According to r2SCAN+rVV10, Mg3N2 [Pmma] has a unit cell volume of 122.8 Å³ and a number of formula units Z of 2.

At the PET-MAD-S 1.6 (machine-learned potential) level, ZrNb5C6 [P4/mmm] shows a unit cell volume of 139.2 Å³ and a number of atoms in the cell of 12.

At the DFT-r2SCAN level, KO3Br [R3m] shows a unit cell volume (hexagonal axes) of 253.7 Å³ and a number of formula units Z of 3.

According to DFT-r2SCAN, RbCdIn2P3 [P4_2/mmc] has a unit cell volume (14 atoms) of 391.9 Å³.

At the DFT-r2SCAN level, Hf2Al3 [Fdd2] shows a unit cell volume of 718.0 Å³ and a number of formula units Z of 8.

At the DFT-PBEsol level, InGa4As2Sb3 [R3m] shows a unit cell volume (hexagonal axes) of 819.7 Å³, a number of atoms in the cell of 30 and a volume per atom of 27.32 Å³.

At the DFT-PBEsol level, PtAg5 [Cmmm] shows a unit cell volume (Z = 2) of 195.4 Å³ and a volume per atom of 16.28 Å³.

At the r2SCAN+rVV10 level, Tl2BaCr2O8 [R-3m] shows a unit cell volume (hexagonal axes) of 619.3 Å³, a number of formula units Z of 3 and a volume per atom of 15.88 Å³.

At the r2SCAN+rVV10 level, La6InSb2Te3 [C2/m] shows a unit cell volume (24 atoms) of 828.2 Å³ and a volume per atom of 34.51 Å³.

According to DFT-r2SCAN, Ba3Zr2O6 [I4/mmm] has a unit cell volume of 385.0 Å³, a number of atoms in the cell of 22 and a volume per atom of 17.50 Å³.

At the DFT-r2SCAN level, ZrHfCN [P4/mmm] shows a unit cell volume (4 atoms) of 49.19 Å³.

According to PBE+D3(BJ), Sn5ZnO6 [P4mm] has a unit cell volume of 207.7 Å³ and a number of atoms in the cell of 12.

According to DFT-PBEsol, ZrZnPbAl [Pmmm] has a unit cell volume of 77.02 Å³ and a number of atoms in the cell of 4.

According to DFT-PBEsol, InAlAsSb [Pmmn] has a unit cell volume of 177.8 Å³ and a number of atoms in the cell of 8.

According to DFT-r2SCAN, Zr2PtAu [P4/mmm] has a unit cell volume (4 atoms) of 75.86 Å³.

At the SG4 level, Nb2NiSb [P21/m] shows a unit cell volume of 134.9 Å³ and a number of atoms in the cell of 8.

According to DFT-r2SCAN, YPd2Ga5 [Immm] has a unit cell volume of 281.9 Å³ and a number of atoms in the cell of 16.

According to MACE-MPA-0 (machine-learned potential), Nb2WMo [P4/mmm] has a unit cell volume of 67.89 Å³, a number of formula units Z of 1 and a volume per atom of 16.97 Å³.

According to r2SCAN-L, AuPt2 [P-3m1] has a unit cell volume (3 atoms) of 49.22 Å³.

At the DFT-r2SCAN level, La2OS2 [Ibam] shows a unit cell volume (20 atoms) of 452.0 Å³.

At the DFT-r2SCAN level, SrNI [C2/m] shows a unit cell volume of 355.4 Å³ and a number of atoms in the cell of 12.

According to DFT-r2SCAN, CoMgIn3 [Pm-3m] has a unit cell volume (Z = 1) of 119.0 Å³ and a volume per atom of 23.79 Å³.

According to DFT-PBE, delta-NbN has a unit cell volume (8 atoms) of 87.34 Å³ and a volume per atom of 10.92 Å³.

According to r2SCAN+rVV10, Ag2TeF6 [P4_2/mnm] has a unit cell volume of 301.9 Å³ and a number of atoms in the cell of 18.

At the HSEsol level, Mg7Cd8BeSe8S8 [Cm] shows a unit cell volume of 1565 Å³ and a number of formula units Z of 2.

According to SevenNet-0 (machine-learned potential), L12 LuPt3 [Pm-3m] has a unit cell volume (4 atoms) of 67.77 Å³.

At the MACE-MPA-0+D3(BJ) (machine-learned potential) level, ScAlN2 [I4_1/amd] shows a unit cell volume of 156.7 Å³ and a number of formula units Z of 4.

According to DFT-PBEsol, Fe2KSe2 [I4/mmm] has a unit cell volume (10 atoms) of 198.5 Å³.

At the r2SCAN+rVV10 level, La8SnSb5 [I-4] shows a unit cell volume of 910.8 Å³ and a number of atoms in the cell of 28.

According to DFT-HSE06, Cr7Ge [Pm-3] has a unit cell volume (8 atoms) of 91.42 Å³.

According to PET-OMat-S (machine-learned potential), InBi2 [P6/mmm] has a unit cell volume (3 atoms) of 96.71 Å³.

According to rVV10, HfPtSe2Te2 [Cm] has a unit cell volume of 318.7 Å³ and a number of formula units Z of 2.